With r2SCAN + SOC, we obtain for electrons in IrSb3 (space group Im-3) (remark: The undoped crystal's own electrons and holes change the coefficient by 10 μV/K or more up to 10¹⁸ per cm³ at 600 K and up to 10¹⁹ at 900 K, and the second set's often at heavier doping and lower temperature too. Those values, of which some even have their sign reversed, hang on the gap, and on giving electrons and holes the same relaxation time. HSE06 gives these bands a gap of 0.70 eV) a Seebeck coefficient (1e+18 cm⁻³ doping, 900 K) of 51 μV K⁻¹, a Seebeck coefficient (1e+19 cm⁻³ doping, 900 K) of -348 μV K⁻¹, a Seebeck coefficient (1e+20 cm⁻³ doping, 900 K) of -262 μV K⁻¹ and a Seebeck coefficient (1e+21 cm⁻³ doping, 900 K) of -137 μV K⁻¹.
With r2SCAN + SOC, we obtain for electrons in MgHg4Se5 (space group I-4m2) (remark: The undoped crystal's own electrons and holes change the coefficient by 10 μV/K or more up to 10¹⁸ per cm³ at 300 K, up to 10¹⁸ at 600 K and up to 10¹⁹ at 900 K, and the second set's often at heavier doping and lower temperature too. Those values hang on the gap, and on giving electrons and holes the same relaxation time. r2SCAN can close a real gap. HSE06 gives these bands a gap of 0.32 eV) a Seebeck coefficient (1e+18 cm⁻³ doping, 900 K) of -76 μV K⁻¹ and a Seebeck coefficient (1e+19 cm⁻³ doping, 900 K) of -88 μV K⁻¹.
With r2SCAN + SOC, we obtain for conduction-band electrons in monoclinic SbS2 (space group C2/m) (remark: The undoped crystal's own electrons and holes change the coefficient by 10 μV/K or more up to 10¹⁸ per cm³ at 900 K, and the second set's often at heavier doping and lower temperature too. Those values hang on the gap, and on giving electrons and holes the same relaxation time. r2SCAN usually makes a gap too narrow. HSE06 gives these bands a gap of 1.34 eV) a Seebeck coefficient (1e+18 cm⁻³ doping, 900 K) of -462 μV K⁻¹, a Seebeck coefficient (1e+19 cm⁻³ doping, 900 K) of -464 μV K⁻¹, a Seebeck coefficient (1e+20 cm⁻³ doping, 900 K) of -277 μV K⁻¹ and a Seebeck coefficient (1e+21 cm⁻³ doping, 900 K) of -113 μV K⁻¹.
With HSE06 + SOC, we obtain for conduction-band electrons in tetragonal Ag2BeSiTe4 (space group I-4) a Seebeck coefficient (1e+18 cm⁻³ doping, 900 K) of -603 μV K⁻¹, a Seebeck coefficient (1e+19 cm⁻³ doping, 900 K) of -406 μV K⁻¹, a Seebeck coefficient (1e+20 cm⁻³ doping, 900 K) of -224 μV K⁻¹ and a Seebeck coefficient (1e+21 cm⁻³ doping, 900 K) of -96 μV K⁻¹.
With HSE06 + SOC, we obtain for mobile holes (h⁺) in tetragonal Cu2WS4 (space group P-42m) a Seebeck coefficient (1e+18 cm⁻³ doping, 900 K) of 761 μV K⁻¹, a Seebeck coefficient (1e+19 cm⁻³ doping, 900 K) of 563 μV K⁻¹, a Seebeck coefficient (1e+20 cm⁻³ doping, 900 K) of 366 μV K⁻¹ and a Seebeck coefficient (1e+21 cm⁻³ doping, 900 K) of 179 μV K⁻¹.
With r2SCAN + SOC, we obtain for conduction-band electrons in orthorhombic K3SbS4 (space group Cmc21) a Seebeck coefficient (1e+18 cm⁻³ doping, 900 K) of -703 μV K⁻¹, a Seebeck coefficient (1e+19 cm⁻³ doping, 900 K) of -504 μV K⁻¹, a Seebeck coefficient (1e+20 cm⁻³ doping, 900 K) of -307 μV K⁻¹ and a Seebeck coefficient (1e+21 cm⁻³ doping, 900 K) of -115 μV K⁻¹.
Calculations on mobile holes (h⁺) in rhombohedral SnGeO3 (space group R-3) with HSE06 + SOC yield a Seebeck coefficient (1e+18 cm⁻³ doping, 900 K) of 552 μV K⁻¹, a Seebeck coefficient (1e+19 cm⁻³ doping, 900 K) of 356 μV K⁻¹ and a Seebeck coefficient (1e+20 cm⁻³ doping, 900 K) of 173 μV K⁻¹.
With HSE06 + SOC, we obtain for holes in Na2TeO3 (space group P21/c) a Seebeck coefficient (1e+18 cm⁻³ doping, 900 K) of 687 μV K⁻¹, a Seebeck coefficient (1e+19 cm⁻³ doping, 900 K) of 489 μV K⁻¹, a Seebeck coefficient (1e+20 cm⁻³ doping, 900 K) of 293 μV K⁻¹ and a Seebeck coefficient (1e+21 cm⁻³ doping, 900 K) of 114 μV K⁻¹.